GaN, phosphorus–scandium defect pair (P_N–Sc_Ga)
functional: HSE06 hybrid DFT
remark: P_N–Sc_Ga(+6) can rearrange into a lower defect; P_N–Sc_Ga(+6) may not be converged
net spin moment (charge +6): 0 μB

Ca2BiI [P4/mmm]
functional: WC
volume: 32.9 Å³ per atom